DFT (r2SCAN) run on Cu2ZnSbS4 (No. 121) finished: unscreened intraband plasma energy = 1.97 eV, minimum Drude plasma frequency over polarization directions = 1.21 eV, lowest volume plasmon energy E_p = 17.85 eV, interband absorption edge = 0.41 eV, solar absorptance at zero transmittance = 73 %, VLT (10 nm film) = 56 %
DFT (r2SCAN) run on glassy Mg-Si-Ti-O-N (cation ratio Mg:Si:Ti = 57:36:7, N/(N+O) = 0.1) (remark: a learned potential made the glass) finished: formation energy per atom = -2.752 eV atom⁻¹
r²SCAN+SOC run on RbEuSb (No. 129) finished: spin magnetisation = 0.63 T
r²SCAN+rVV10 run on hexagonal MoTe2(0001)/monoclinic ZnV2O6(10-1) interface, coincidence cell 2 finished: W_sep = 0.360 J/m², minimum interfacial distance = 3.22 Å, interface dipole = -0.569 eV
DFT (r2SCAN) run on ZrTi2Si (No. 63) finished: imaginary part of the dielectric constant due to interband transitions at 0.5 eV = 44, imaginary part of the dielectric constant due to interband transitions at 0.75 eV = 32, imaginary part of the dielectric constant due to interband transitions at 1 eV = 30, imaginary part of the dielectric constant due to interband transitions at 1.25 eV = 29, imaginary part of the dielectric constant due to interband transitions at 1.5 eV = 31, imaginary part of the dielectric constant due to interband transitions at 2 eV = 18
HSE06+SOC run on Ca5Ga6O14 (No. 36), electrons finished: max. power factor/τ (T = 300 K) = 2.6 ×10¹⁰ W/(m K² s), max. power factor/τ (T = 600 K) = 7.2 ×10¹⁰ W/(m K² s), max. power factor/τ (T = 900 K) = 13 ×10¹⁰ W/(m K² s)
PBE0 run on bromellite (beryllium monoxide), complex of a vacant Be site and a vacant Be site (remark: v_Be–v_Be(-3) may not be converged; v_Be–v_Be can rearrange into a lower defect) finished: association energy for (Va(Be)–Va(Be))^{3-} from Va(Be)^{2-} + Va(Be)^{-} (energy released on pairing) = -0.42 eV
hybrid DFT (HSE06) run on alpha-aluminum(III) oxide, interstitial H finished: total magnetisation (charge state +1) = 0 μB, total magnetisation (charge state -1) = 0 μB
HSE06 fit to orders, Monte Carlo run on YMnSiO5 (No. 15), transition: Néel finished: Néel point from a fit to magnetic orders with the HSE06 hybrid functional = 8 K
DFT (r2SCAN) run on ZnSiN2 (I-42d), at 15 GPa finished: low-frequency dielectric constant = 8.4
SevenNet-0 (machine-learned potential) run on AuTaCl6 (No. 148) finished: lowest ω_opt(Γ) (< 0 if imaginary) = -26.79 cm⁻¹
DFT (r2SCAN) run on Sc5MgZn3 (No. 193) finished: magnitude of the Zn quadrupole coupling constant = 7.54 MHz, highest-frequency Zn NQR line = 2.00 MHz
DFT (r2SCAN) run on Sc3Pd2PtGa3 (No. 189) finished: scandium electric field gradient (V_zz) = 0.57 ×10²¹ V/m², (V_xx − V_yy)/V_zz at the Sc site = 0.57, magnitude of the Sc quadrupole coupling constant = 3.05 MHz, highest-frequency Sc NQR line = 0.632 MHz, palladium electric field gradient (V_zz) = 17.3 ×10²¹ V/m², (V_xx − V_yy)/V_zz at the Pd site = 0.00
hybrid DFT (HSE06) run on RbU3O9 (No. 65) finished: calculated energy gap = 2.81 eV
PBEsol+DMFT run on rhombohedral La2MnNiO6 (R-3), Mg substituting for Ni, 1 in 4 finished: maximum long-time d-shell magnetic moment in the paramagnetic phase = 2.964 μB, instantaneous d-shell moment (maximum over sites) = 3.156 μB
DFT (r2SCAN) run on LiCaPt2Si2 (No. 164) finished: average Li Bader charge = 0.85 e, average Ca Bader charge = 1.46 e, average Pt Bader charge = -1.88 e, average Si Bader charge = 0.72 e
DD-RSH-CAM run on SrZnSn(PO4)2 (No. 2), La dopant on a Sr site finished: donor level (+/0) above E_v = 4.53 eV, donor level (+/0) below E_c = 1.38 eV, acceptor level (0/−) above E_v = 4.54 eV, acceptor level (0/−) below E_c = 1.38 eV
DFT (LDA) run on SrYInSnO6 (No. 146) finished: mean electronic dielectric constant ε_∞ = 4.263, orientationally averaged refractive index in the long-wavelength limit = 2.065, birefringence (n_e − n_o) = -0.068
r²SCAN with HSE06 band edges run on half-Heusler DyPtSb, O dopant on a Sb site (remark: 4f levels left out) finished: acceptor level (0/−) above E_v = 0.24 eV, acceptor level (0/−) below E_c = 0.53 eV
DFT-PBEsol run on Ba4NiSbO8 (No. 10), Lu dopant on a Ba site (site 2 of 2), on 1 of 8 sublattice sites (remark: doubtful: it relaxed to a cell whose proportions differ from the given one's by over 8%) finished: substitution energy E_sub = -0.91 eV
r²SCAN+rVV10 run on C12H8CdN4O2 (P21/c) finished: electron effective mass m_n* (density of states) = 7.5 m_e, effective density of states in the conduction band at 300 K = 5.2e+20 cm⁻³, energy separation to the next conduction band = 0.00 eV, effective mass of holes = 4.4 m_e, density of states effective mass of holes = 4.9 m_e, effective DOS N_v (T = 300 K) = 2.7e+20 cm⁻³
DFT (r2SCAN) run on LaBeGe2 (No. 63) finished: Re ε_r at 633 nm wavelength = 2.9, imaginary part of the dielectric function at 633 nm = 19
r²SCAN+U run on NaLi2CrCl6 (No. 15) finished: ΔE_hull = 32 meV/atom, volumetric mass density = 2.28 g/cm3
r²SCAN+rVV10 run on Ba6Te3Se2S (No. 12), calculated at 300 K finished: lattice thermal conductivity along the a axis = 4.2 W/mK, κ_L along b = 3.9 W/mK, lattice thermal conductivity along the c axis = 3.8 W/mK